Computed values

When Y3Sc2Sn3 (space group P63/mcm) is calculated with DFT (r2SCAN), the average atomic basin volume of yttrium from Bader analysis is 19.8 Å^3, the average atomic basin volume of scandium from Bader analysis is 13.6 Å^3 and the average atomic basin volume of tin from Bader analysis is 40.0 Å^3.
When BaSiS3 (space group #15) is calculated with r2SCAN+rVV10, the average atomic basin volume of barium from Bader analysis is 27.3 Å^3, the average atomic basin volume of silicon from Bader analysis is 6.0 Å^3 and the average atomic basin volume of sulfur from Bader analysis is 35.2 Å^3.
We ran DFT (r2SCAN) on Y5Zn2 (space group #15) and found that its average atomic basin volume of yttrium from Bader analysis is 23.5 Å^3 and its average atomic basin volume of zinc from Bader analysis is 39.2 Å^3.
We ran r2SCAN+U on TlBa2CuHgO5 (space group #107) and found that its average atomic basin volume of thallium from Bader analysis is 25.1 Å^3, its average atomic basin volume of barium from Bader analysis is 22.9 Å^3, its average atomic basin volume of copper from Bader analysis is 9.5 Å^3, its average atomic basin volume of mercury from Bader analysis is 27.3 Å^3 and its average atomic basin volume of oxygen from Bader analysis is 13.6 Å^3.